Computed values

formula  space group  theory  result
Cs₄TeI₂  I4/mmm  r2SCAN+rVV10  density 4.14 g/cm³; energy relative to competing phases 39 meV/atom; atomization energy per atom 2.75 eV per atom
Lu₂Sc₃O₇  C2/m  r2SCAN  density 7.17 g/cm³; energy relative to competing phases 31 meV/atom; atomization energy per atom 7.11 eV per atom; electronic density of states at the Fermi level N(EF) 0.10 per eV per atom